{"formula": "calcium vanadium oxide (CaVO2)", "sg": "I4_1/amd", "xc": "r²SCAN+U", "net spin moment [Bohr magnetons per atom]": 0.00}
{"formula": "HfTi14Sn4TcO40", "sg": "P-1", "xc": "r2SCAN", "net spin moment [Bohr magnetons per atom]": 0.00}
{"formula": "Pt4NiAg intermetallic", "sg": "P4/mmm", "case": "(110) facet, 5.8 Å thick layer", "xc": "HSE03", "net spin moment [Bohr magnetons per atom]": 0.41}
{"formula": "NiPt2Sn6 intermetallic", "sg": "I4/mmm", "xc": "r2SCAN", "net spin moment [Bohr magnetons per atom]": 0.00}
{"formula": "CoAg2Al2", "sg": "Fmmm", "xc": "LDA", "net spin moment [Bohr magnetons per atom]": 0.32}
{"formula": "magnesium zinc oxide (MgZnO2)", "sg": "P6_3/mmc", "xc": "r2SCAN", "net spin moment [Bohr magnetons per atom]": 0.00}
{"formula": "CoCu2 intermetallic", "sg": "P-62m", "xc": "AM05", "net spin moment [Bohr magnetons per atom]": 0.54}
{"formula": "sodium silver copper chloride (Na3Ag3CuCl8)", "sg": "C2/m", "xc": "r²SCAN+U", "net spin moment [Bohr magnetons per atom]": 0.00}
{"formula": "chromium nitride (Cr2N)", "sg": "P-31m", "xc": "PBE+D3", "remark": "in its own antiferromagnetic order", "net spin moment [Bohr magnetons per atom]": 0.00}
{"formula": "titanium niobium sulfide (TiNb4S4)", "sg": "P-1", "xc": "r2SCAN", "net spin moment [Bohr magnetons per atom]": 0.00}
{"formula": "Mo4N2H", "sg": "R3m", "xc": "PBEsol", "net spin moment [Bohr magnetons per atom]": 0.00}
{"formula": "NaGaAlAsTe2", "sg": "Pmm2", "xc": "r²SCAN+rVV10", "net spin moment [Bohr magnetons per atom]": 0.00}
{"formula": "strontium cobalt palladium oxide (SrCoPdO6)", "sg": "P-31m", "case": "+1% uniaxial strain parallel to [0001]", "xc": "optPBE-vdW", "remark": "doubtful: a missing or small moment may come from starting with too little spin, or none", "net spin moment [Bohr magnetons per atom]": 0.22}
{"formula": "strontium bismuth oxide (Sr3Bi2O)", "sg": "Pbam", "xc": "r²SCAN+rVV10", "net spin moment [Bohr magnetons per atom]": 0.00}
{"formula": "TlRuSbO6", "sg": "P312", "xc": "r2SCAN", "net spin moment [Bohr magnetons per atom]": 0.23}
{"formula": "bismuth tin oxide (Bi2Sn2O5)", "sg": "P-4m2", "xc": "r²SCAN+rVV10", "net spin moment [Bohr magnetons per atom]": 0.00}
{"formula": "rubidium cadmium iron chloride (RbCdFe2Cl8)", "sg": "C2/m", "xc": "r²SCAN+U+rVV10", "net spin moment [Bohr magnetons per atom]": 0.75}
{"formula": "EuRhGeH", "sg": "P4/nmm", "xc": "r2SCAN", "net spin moment [Bohr magnetons per atom]": 1.71}
{"formula": "Rb6MnS4", "sg": "P63mc", "xc": "r²SCAN+rVV10", "net spin moment [Bohr magnetons per atom]": 0.00}
{"formula": "Fe2Co intermetallic", "sg": "C2/m", "xc": "HSE06", "net spin moment [Bohr magnetons per atom]": 2.62}
{"formula": "Li2Co3O6", "sg": "Cc", "xc": "r²SCAN+U", "net spin moment [Bohr magnetons per atom]": 0.00}
{"formula": "Mg2SeS", "sg": "P-4m2", "xc": "r²SCAN+rVV10", "net spin moment [Bohr magnetons per atom]": 0.00}
{"formula": "ScCoGa3", "sg": "Pnma", "xc": "r2SCAN", "net spin moment [Bohr magnetons per atom]": 0.00}
{"formula": "MnAg3Se4", "sg": "I-42m", "case": "spins alternating (110) planes", "xc": "r2SCAN", "net spin moment [Bohr magnetons per atom]": 0.00}